DFT results

[CHGNet 0.3.0 (machine-learned potential)] La2FeScO6 [P4/mmm]: unit-cell volume = 129.6 Å³, number of atoms in the cell = 10
[AM05] Sr2Bi2O5 [Pnma]: unit-cell volume = 683.3 Å³, number of atoms in the cell = 36
[HSE12s] AlB2-type yttrium diboride: unit-cell volume (Z = 1) = 36.02 Å³, volume per atom = 12.01 Å³
[BEEF-vdW] S (sulfur) [C222_1]: unit-cell volume (8 atoms) = 246.7 Å³, volume per atom = 30.84 Å³
[DFT (PBEsol)] RbTiSe2 [C2/c]: unit-cell volume (Z = 4) = 502.1 Å³
[r2SCAN meta-GGA] ScMn2 [Cmcm]: unit-cell volume (24 atoms) = 401.5 Å³
[revPBE] Nb (niobium): unit-cell volume = 36.82 Å³, number of atoms in the cell = 2
[r2SCAN meta-GGA] RbCu3Te2 [C2/m]: unit-cell volume = 586.3 Å³, number of formula units Z = 4